Computed values

Calculations on Ba₂CaHf₃O₉ in Amm2, orthorhombic (+1.2% uniaxial strain along [100]) with GGA-PBE yield a total energy per atom referenced to zero strain of 1.648 meV per atom and a stress along the uniaxial loading direction (positive for tension) of 3.166 GPa.